formula	symmetry	functional	calculated lowest direct bandgap [eV]	calculated band gap with SOC [eV]	QP renormalization factor Z_VBM	quasiparticle weight at the conduction band minimum
MnNbO3	P-1, no. 2	GW (G0W0@r2SCAN)	1.83	1.64	0.73	0.74